{"compound": "Y2ZnNiB2N2", "space_group": "P-4m2, no. 115", "method": "HSE", "theoretical energy band gap [eV]": 0.0}
{"compound": "C9H14Br2O2", "space_group": "P-1, no. 2", "method": "r2SCAN+rVV10", "CBM effective mass [m0]": 11.00}
{"compound": "Bi3Ba on amorphous HfO2", "method": "r2SCAN with HSE06 band edges", "remark": "a learned potential made the glass; doubtful", "Schottky barrier to the valence band [eV]": 4.329}
{"compound": "LaMg2Ga6", "space_group": "Immm", "method": "r²SCAN", "incompressibility [GPa]": 64}
{"compound": "Li8TaNb7O24", "space_group": "R3", "system": "Ta vacancy, in the growth that favours it most", "method": "r2SCAN with HSE06 band edges", "remark": "further charges may be stable", "E_f(q = -3, E_F = E_VBM) [eV]": 14.47, "E_f(q = -4, E_F = E_VBM) [eV]": 16.38, "E_f(q = -5, E_F = E_VBM) [eV]": 18.36}
{"compound": "titanium(IV) pyrophosphate (TiP2O7)", "space_group": "C2/c, no. 15", "method": "r2SCAN shifted to the HSE06 gap", "long-wavelength refractive index": 1.86, "optical dielectric constant": 3.46, "RI at 589 nm": 1.91, "zero-frequency electronic birefringence Δn(0)": 0.065, "birefringence at a wavelength of 589 nm": 0.076, "V-number": 25}
{"compound": "NiTe5 (nickel telluride)", "space_group": "Cmmm, no. 65", "method": "r2SCAN+rVV10", "Ni-projected spin moment magnitude from a calculation with spin-orbit coupling [μB]": 0.27}
{"compound": "Ba-Ni-Sn compound BaNi2Sn2", "space_group": "C2/m, no. 12", "method": "r²SCAN", "reflectance at a wavelength of 450 nm [%]": 34, "reflectance at a wavelength of 550 nm [%]": 46, "reflectance at a wavelength of 633 nm [%]": 52, "reflectance at a wavelength of 650 nm [%]": 53}
{"compound": "LaCuOSe(100)/BaHCl(101) interface", "method": "r2SCAN+rVV10", "ideal work of separation [J m⁻²]": 0.60, "d_min (film–substrate) [Å]": 2.53, "interface dipole potential [eV]": -0.11}
{"compound": "Rb4P2O7", "space_group": "P63/mmc, no. 194", "method": "r²SCAN", "density of states effective mass for electrons [m0]": 0.57, "effective density of states in the conduction band at room temperature [cm⁻³]": 1.1e+19, "spacing of the two lowest CBs [eV]": 0.43, "hole effective mass m_h* [m0]": 5.2, "density-of-states mass m_d* for holes [m0]": 6.6, "hole effective density of states (Nv) at room temperature [cm⁻³]": 4.3e+20}
{"compound": "CaCrMnP2 (calcium chromium manganese phosphide)", "space_group": "I-4m2, no. 119", "method": "vdW-DF2", "remark": "doubtful: it includes the strain energy of another functional's geometry", "formation energy [eV atom⁻¹]": -0.6}
{"compound": "R-3 MnTiO3(10-14) on F-43m CdSe(110)", "method": "r2SCAN+rVV10 with HSE06 band edges", "valence-band edge of MnTiO3 above that of CdSe [eV]": -0.52, "conduction-band edge of MnTiO3 above that of CdSe [eV]": 1.44}
{"compound": "Cs2Cl (cesium chloride)", "space_group": "I4/mmm, no. 139", "method": "vdW-DF3-opt2", "formation energy [eV atom⁻¹]": -1.4}
{"compound": "BaCuF6 (barium copper fluoride)", "space_group": "R-3m, no. 166", "method": "r²SCAN", "intraband plasma frequency [eV]": 1.02, "RMS Fermi velocity [×10⁵ m/s]": 1.27, "ρ·λ [×10⁻¹⁶ Ω m²]": 62.1, "minimum plasma frequency [eV]": 0.28, "Drude plasma energy (maximum over directions) [eV]": 1.24, "figure of merit ρλ along the optimal transport axis [×10⁻¹⁶ Ω m²]": 42.6}
{"compound": "BaAg2P4 (barium silver phosphide)", "space_group": "Fddd, no. 70", "method": "HSE", "theoretical energy band gap [eV]": 0.4}
{"compound": "aluminum arsenide (AlAs)", "system": "(110) surface", "method": "RPBE", "RPBE adsorption energy of H [eV]": 0.80}
{"compound": "La12Co5In", "space_group": "Immm", "method": "r²SCAN", "largest atom-resolved magnetic moment [μB]": 1.56, "magnetization [T]": 0.02, "absolute DOS spin polarization at E_F [%]": 3}
{"compound": "amorphous Si37Te40Se23", "method": "r2SCAN+rVV10", "remark": "a learned potential made the glass", "ion-clamped dielectric constant": 7.09, "total static dielectric constant": 9.43}
{"compound": "Mg-Ti-Pt compound Mg2TiPt9", "space_group": "P4/mmm, no. 123", "method": "r²SCAN", "number of electrons in occupied 3d states per Ti atom": 2.8, "occupied Ti 3d band center relative to the Fermi level [eV]": -2.97, "number of electrons in occupied 5d states per Pt atom": 9.0, "occupied Pt 5d band center relative to the Fermi level [eV]": -3.48}
{"compound": "Pd4CuAl5", "space_group": "P4/mmm", "method": "r²SCAN", "average Bader volume per Pd atom [Å^3]": 21.9, "average Bader volume per Cu atom [Å^3]": 17.4, "average Bader volume per Al atom [Å^3]": 7.0}
{"compound": "La-Ni-Ga compound La3Ni6Ga2", "space_group": "Im-3m, no. 229", "method": "r²SCAN", "ε_2^inter(3 eV)": 13, "ε_2^inter(5 eV)": 7.7}
{"compound": "La-Au compound LaAu4", "space_group": "I4/mmm, no. 139", "system": "(001) surface, 9.7 Å thick layer", "method": "GGA-PBEsol", "surface energy σ [J m⁻²]": 0.9}
{"compound": "LaYS3", "space_group": "Pnma", "method": "r²SCAN", "S a-axis RMS displacement at 298 K [Å]": 0.091, "u_rms(S) along b at 298 K [Å]": 0.084, "rms displacement of S along c at 298 K [Å]": 0.089}
{"compound": "Sc-Zn-In compound Sc2ZnIn", "space_group": "Fm-3m, no. 225", "method": "r²SCAN", "mean Bader charge on scandium atoms [e]": 1.39, "mean Bader charge on zinc atoms [e]": -1.13, "mean Bader charge on indium atoms [e]": -1.64}